First-principles data

## Rb2Tl2HgBr6 in C2/m, monoclinic
r²SCAN + spin-orbit coupling results
VB spin splitting: 0.00 meV
spin-splitting parameter α of the valence band: 0.00 eV Å
energy separation of the spin-split conduction bands: 0.00 meV
spin-splitting strength α in the conduction band: 0.00 eV Å